CuAu3Al (Cmcm) / r2SCAN / bulk modulus 150 GPa
Ba2MnS3 (Pnma) / r2SCAN+rVV10 / magnetic moment 0.0 μB/atom
BaY(PO4)2 (C2/m) / r2SCAN / energy above hull 127 meV/atom / cohesive energy 5.88 eV/atom / density 3.62 g/cm³
MnCu2Zn (P4/mmm), -1.5% biaxial (001) strain at constant perpendicular cell length / BEEF-vdW / magnetic moment 0.0 μB/atom
NaCl-type ErAs(100)/cubic CaSe(100) interface, lattice match 2 / r2SCAN+rVV10 / shortest distance across 3.09 Å / interface dipole 0.462 eV
K2Cd2TeO6 (C2/m) / r2SCAN / calculated least direct gap 2.36 eV / calculated band gap with spin-orbit coupling 2.33 eV
CuAlGaS3Br (Cm), +4.5% shear strain between [001] and [010] / r2SCAN+D3(BJ) / calculated band gap 1.5 eV
AlHfNbO6 (P-31c) / r2SCAN / volume 11 Å³/atom